Compound & Space group & System & Theory & Remark & Result \\
\hline
AgCd2GaS4 & Pmn21 & Ag on Cd's site & r²SCAN with HSE06 band edges & - & transition level above valence band (0/-1) 0.75 eV; transition level below conduction band (0/-1) 1.48 eV \\
Ba2B4Se13 & P21/c & I on Se's site, site 4e at 0.46 0.23 0.94 & r²SCAN with HSE06 band edges & - & transition level above valence band (+1/0) 0.77 eV; transition level below conduction band (+1/0) 1.48 eV; transition level above valence band (0/-1) 0.97 eV; transition level below conduction band (0/-1) 1.28 eV \\
amorphous AlHfO (atomic ratio Al:Hf:O = 25:12.5:62.5) & - & Zr-for-Al substitution (Zr$_{Al}$), site-averaged & HSE06 & this method failed its lab check; a learned potential made the glass & transition level above valence band (+1/0) 4.72 eV; transition level below conduction band (+1/0) 1.01 eV; transition level above valence band (0/-1) 4.93 eV; transition level below conduction band (0/-1) 0.80 eV; transition level above valence band (+1/-1) 4.83 eV; transition level below conduction band (+1/-1) 0.91 eV \\
CaF2 & Fm-3m & La on Ca's site next to O on F's site & HSE06 & the host may rearrange around La_Ca–O_F(+2) & transition level above valence band (+2/+1) 1.64 eV; transition level below conduction band (+2/+1) 7.81 eV \\
LaSb$_{3}$Te$_{6}$ & P2$_{1}$/m & Te interstitial (Te$_{i}$) & HSE06 & further charges may be stable & transition level above valence band (+2/0) 0.10 eV; transition level below conduction band (+2/0) 0.73 eV \\
olivine-type Ca$_{2}$SiSe$_{4}$ & - & P-for-Si substitution (P$_{Si}$) & HSE06 & - & transition level above valence band (+1/0) 2.17 eV; transition level below conduction band (+1/0) 1.28 eV; transition level above valence band (0/-1) 2.39 eV; transition level below conduction band (0/-1) 1.07 eV \\
GaAl$_{2}$Sb$_{3}$ & Cc & Fe-for-Ga substitution (Fe$_{Ga}$) & r²SCAN+rVV10 with HSE06 band edges & - & transition level above valence band (0/-1) 0.56 eV; transition level below conduction band (0/-1) 1.02 eV; transition level above valence band (-1/-2) 1.38 eV; transition level below conduction band (-1/-2) 0.20 eV \\
chalcopyrite InAlAs$_{2}$ & - & In vacancy defect (Vac$_{In}$) & HSE06 & further charges may be stable & transition level above valence band (+1/-1) 0.80 eV; transition level below conduction band (+1/-1) 0.84 eV; transition level above valence band (-1/-2) 0.80 eV; transition level below conduction band (-1/-2) 0.83 eV; transition level above valence band (-2/-3) 1.18 eV; transition level below conduction band (-2/-3) 0.46 eV \\
Zn$_{8}$Se$_{7}$S & F-43m & S on the Zn site (S$_{Zn}$), at (0.62, 0.62, 0.62) on a 16e lattice site & HSE06 & further charges may be stable & transition level above valence band (+1/0) 0.33 eV; transition level below conduction band (+1/0) 2.13 eV; transition level above valence band (0/-2) 1.59 eV; transition level below conduction band (0/-2) 0.87 eV \\
HgZnSe2 & Pna21 & N on Se's site, site 4a at 0.07 0.61 0.65 & r²SCAN+rVV10 with HSE06 band edges & - & transition level above valence band (0/-1) 0.05 eV; transition level below conduction band (0/-1) 1.02 eV \\
chalcopyrite InGaP$_{2}$ & - & Ga vacancy defect (Vac$_{Ga}$) & HSE06 & - & transition level above valence band (+3/+1) 0.30 eV; transition level below conduction band (+3/+1) 1.66 eV \\
Pd3P2S8 & P-3m1 & F on S's site, site 2d at 1/3 2/3 0.6 & DD-RSH-CAM & - & transition level above valence band (+1/0) 2.16 eV; transition level below conduction band (+1/0) 1.10 eV; transition level above valence band (0/-1) 2.72 eV; transition level below conduction band (0/-1) 0.53 eV \\